Calculated properties

compound & space group & system & theory & remark & result & expt. \\
\hline
AgTlSe & P-6m2 & - & HSE06 hybrid DFT & - & theoretical direct band gap 0.32 eV; theoretical band gap with SOC 0.00 eV & - \\
Al2YLa & Amm2 & - & r2SCAN meta-GGA & - & mean Bader atomic volume of lanthanum 26.9 Å^3; mean Bader atomic volume of yttrium 20.2 Å^3; mean Bader atomic volume of aluminum 32.2 Å^3 & - \\
AlTi5Sb3 & P63/mcm & Sb-121 Mossbauer data & r2SCAN meta-GGA & - & isomer shift at Sb nuclei (InSb standard) 1.91 mm/s; eQV_zz(Sb) 3.56 mm/s; EFG Vzz (Sb) -8.11 ×10²¹ V/m²; asymmetry parameter of the electric field gradient at Sb 0.31 & - \\
Au2AgMg3 & P4/mmm & - & r2SCAN meta-GGA & - & Ag 4d partial density of states at the Fermi level per eV per Ag atom 0.027; Au 5d partial density of states at the Fermi level per eV per Au atom 0.045 & - \\
PdGeO4 & C2/m & F on O's site, site 4i at 0.11 0 0.38, in equilibrium with the phases into which the crystal would decompose & r2SCAN+rVV10 with HSE06 band edges & further charges may be stable & formation energy at the VBM for charge state +1 -1.20 eV; formation energy at the VBM for charge state 0 0.83 eV; formation energy at the VBM for charge state -1 4.01 eV & - \\
CaAgAu & Imm2 & - & r2SCAN meta-GGA & - & bare plasma frequency ωpl 5.03 eV; vF,rms 8.26 ×10⁵ m/s; ρ·λ 16.7 ×10⁻¹⁶ Ω m²; minimum plasma frequency 4.42 eV; Drude plasma energy (maximum over directions) 5.66 eV; ρλ product along the best axis 13.1 ×10⁻¹⁶ Ω m² & - \\
β-tin selenide & - & - & r2SCAN meta-GGA & - & hole eff. mass (directional harmonic avg.) 0.102 m0 & SnSe (orthorhombic, distorted NaCl, Pnma): hole mass 0.15 m_e \\
Y4C2Te & Cmcm & - & r2SCAN meta-GGA & - & elastic stiffness C44 53.1 GPa; elastic stiffness C55 66.8 GPa; elastic stiffness C66 67.6 GPa & - \\
RhBaSb & P21/c & - & r2SCAN+rVV10 & - & mean imaginary part of the interband dielectric function from 800 to 2500 nm 25 & - \\
high-temperature monoclinic bismuth phosphate & - & temp. 600 K & r2SCAN meta-GGA & - & frequency ω at which the normalized cumulative κL of 100 nm grains reaches 50% 61 cm-1; frequency ω at which the normalized cumulative κL of 100 nm grains reaches 90% 528 cm-1 & - \\
CuIrBa2 & R3m & - & PBEsol + SOC & - & TCR at 300 K 0.34 % per K; volume resistivity at 77 K 6.4 micro-ohm cm; 8 nm wire resistivity at 300 K along the best of three axes 40 micro-ohm cm; current-weighted average electron MFP ⟨ℓ⟩ at 300 K 23 nm; τ_Drude (300 K) 46 fs; electronic contribution to the thermal conductivity at 300 K (Wiedemann–Franz law) 25 W m-1 K-1 & - \\
Ca3SrBa4 & Pmn21 & - & r2SCAN meta-GGA & - & theoretical band-gap energy 0.00 eV & - \\
MoNbSnO6 & P42nm & - & HSE06 hybrid DFT & - & theoretical band-gap energy 1.67 eV & - \\
In4Ni2Mg & R-3m & - & r2SCAN meta-GGA & - & mean Bader atomic volume of magnesium 8.6 Å^3; mean Bader atomic volume of nickel 18.3 Å^3; mean Bader atomic volume of indium 25.0 Å^3 & - \\
ZnSrRbCl5 & C2/c & - & r2SCAN+rVV10 & - & DOS effective mass md* of the conduction band 0.47 m0; effective density of states at the conduction band edge at 300 K 8.1e+18 cm^-3; CB1–CB2 separation 1.03 eV; mh* 7.7 m0; hole density-of-states effective mass 6.3 m0; effective density of states in the valence band at 300 K 4e+20 cm^-3 & - \\
RhHfP & F-43m & - & DFT (PBEsol) & - & hole eff. mass (directional harmonic avg.) 0.319 m0; Voigt–Reuss–Hill shear modulus 59.37 GPa; Young's modulus E in the Hill approximation 160.5 GPa; elastic constant C11 234.4 GPa; elastic constant C12 152.7 GPa & - \\
Zr2FrS4 & P2/m & - & r2SCAN+rVV10 & - & density of states at the Fermi energy including spin-orbit interaction 0.37 per eV per atom & - \\
SrVS3 & Cmc21 & - & HSE06 hybrid DFT & - & magnetization M 0.20 μB per atom & - \\
barium titanate (BaTiO3) & P21/m & (001) face, slab thickness = 12.6 Å & vdW-DF2 & doubtful: it includes the strain energy of another functional's geometry & surface energy γ 0.44 J/m2 & - \\
AlRhZrMg & F-43m & - & DFT (PBEsol) & - & lowest optical-branch frequency at the BZ center (negative for an imaginary mode) 161.0 cm-1 & - \\
CoIn2PbO6 & R3 & - & HSE06 hybrid DFT & - & magnetization M 0.30 μB per atom & - \\
Ti3ON3 & I-43m & - & r2SCAN meta-GGA & - & Ti 3d partial density of states at the Fermi level per eV per Ti atom 0.38; O 2p partial density of states at the Fermi level per eV per O atom 0.059; N 2p partial density of states at the Fermi level per eV per N atom 0.066 & - \\
Zn2ScGe & P4/mmm & - & DFT (PBEsol) & - & density of states within about 0.2 eV of the Fermi energy 0.276 states/eV per atom; mean Fermi velocity ⟨vF⟩ 8.562 10⁵ m/s; Voigt–Reuss–Hill shear modulus 61.02 GPa; Young's modulus E in the Hill approximation 150.0 GPa; elastic constant C11 174.3 GPa; elastic constant C12 69.43 GPa & - \\
MnNaRb2O4 & P21/m & - & r2SCAN+U & - & EFG Vzz (Na) 0.63 ×10²¹ V/m²; asymmetry parameter of the electric field gradient at Na 0.22; abs(CQ) for Na 1.59 MHz; Na NQR frequency ν_NQR (highest line) 0.801 MHz; EFG Vzz (Mn) 0.39 ×10²¹ V/m²; asymmetry parameter of the electric field gradient at Mn 0.93 & - \\